| formula | symmetry | system | method | ordering energy ΔE_ord (CE trained on ML potential energies) [meV per atom] |
|---|---|---|---|---|
| PdSrP | P63/mmc | pair: P Pd | PET-MAD, in a cluster expansion on structures that the potential relaxed and DFT didn't | 197 |